Calculated properties

Compound	Space group	Method	Result
B2Ru5ScY2	P4/mbm, #127	r²SCAN	resistivity times mean free path along worst axis 21.6 ×10⁻¹⁶ Ω m²
Al2MgY4Zn	R-3m, #166	r²SCAN	resistivity times mean free path along worst axis 24.9 ×10⁻¹⁶ Ω m²
Ti2VZr	P4/mmm, #123	r²SCAN	resistivity times mean free path along worst axis 15.4 ×10⁻¹⁶ Ω m²
BiMgRh2	P4/mmm, #123	r²SCAN	resistivity times mean free path along worst axis 20.9 ×10⁻¹⁶ Ω m²
Ga6LaPt3	P2_1/m, #11	r²SCAN	resistivity times mean free path along worst axis 47.3 ×10⁻¹⁶ Ω m²
LuNi4P2	P42/mnm	r²SCAN	resistivity times mean free path along worst axis 20.2 ×10⁻¹⁶ Ω m²
Al2CuSiSr	I4mm, #107	r²SCAN	resistivity times mean free path along worst axis 65.7 ×10⁻¹⁶ Ω m²
Sc2Pd3Cu	P-3m1	r²SCAN	resistivity times mean free path along worst axis 12.6 ×10⁻¹⁶ Ω m²
AlCu3Ga4Y2	P-4m2, #115	r²SCAN	resistivity times mean free path along worst axis 18.5 ×10⁻¹⁶ Ω m²
B2Ca2Rh5Sb	P4/mbm, #127	r²SCAN	resistivity times mean free path along worst axis 33.5 ×10⁻¹⁶ Ω m²
GaMg4Sn	C2/m, #12	r²SCAN	resistivity times mean free path along worst axis 11.2 ×10⁻¹⁶ Ω m²
Mg2Co5GeB2	P4/mbm	r²SCAN	resistivity times mean free path along worst axis 39.2 ×10⁻¹⁶ Ω m²
In4IrPtSc2	Amm2, #38	r²SCAN	resistivity times mean free path along worst axis 21.1 ×10⁻¹⁶ Ω m²
Sc2Zr2Ir3	R-3m	r²SCAN	resistivity times mean free path along worst axis 29.9 ×10⁻¹⁶ Ω m²
Mg7Zr2	P-31m	r²SCAN	resistivity times mean free path along worst axis 31.8 ×10⁻¹⁶ Ω m²; spin polarisation of current -17 %
AgGa2Rh4Zn	P4/mmm, #123	r²SCAN	resistivity times mean free path along worst axis 10.4 ×10⁻¹⁶ Ω m²
Au2PdZn2	R-3m, #166	r²SCAN	resistivity times mean free path along worst axis 20.9 ×10⁻¹⁶ Ω m²
KO6Os2	P-1, #2	r²SCAN	resistivity times mean free path along worst axis 72.1 ×10⁻¹⁶ Ω m²
Sc6InP2S3	C2/m	r²SCAN	resistivity times mean free path along worst axis 29.4 ×10⁻¹⁶ Ω m²
TiTaCAs	P63mc	r²SCAN	resistivity times mean free path along worst axis 35.5 ×10⁻¹⁶ Ω m²
Au2CaGa5	C2/m, #12	r²SCAN	resistivity times mean free path along worst axis 16.2 ×10⁻¹⁶ Ω m²
AuRh4Ti3	P4/mmm, #123	r²SCAN	resistivity times mean free path along worst axis 37.4 ×10⁻¹⁶ Ω m²
GaMoTa2	P4/mmm, #123	r²SCAN	resistivity times mean free path along worst axis 14.2 ×10⁻¹⁶ Ω m²
As2PRu3Sc3	P-62m, #189	r²SCAN	resistivity times mean free path along worst axis 117 ×10⁻¹⁶ Ω m²
AlPt2SiY	P4/nmm, #129	r²SCAN	resistivity times mean free path along worst axis 21.1 ×10⁻¹⁶ Ω m²
CrNa3S6Zr2	C2/m, #12	r²SCAN	resistivity times mean free path along worst axis 236 ×10⁻¹⁶ Ω m²; spin polarisation of current -100 %
Sc2Fe5C4	Fmmm	r²SCAN	resistivity times mean free path along worst axis 17.4 ×10⁻¹⁶ Ω m²; spin polarisation of current -2 %
SSnY	P4/nmm, #129	r²SCAN	resistivity times mean free path along worst axis 68.6 ×10⁻¹⁶ Ω m²
Pd5ScZn2	I4/mmm, #139	r²SCAN	resistivity times mean free path along worst axis 18.6 ×10⁻¹⁶ Ω m²
CaCuIn4	Cmcm, #63	r²SCAN	resistivity times mean free path along worst axis 20.8 ×10⁻¹⁶ Ω m²
Ag2Mg4Zn	R-3m, #166	r²SCAN	resistivity times mean free path along worst axis 13.9 ×10⁻¹⁶ Ω m²
Au8Ga2Zn	P-1, #2	r²SCAN	resistivity times mean free path along worst axis 17.2 ×10⁻¹⁶ Ω m²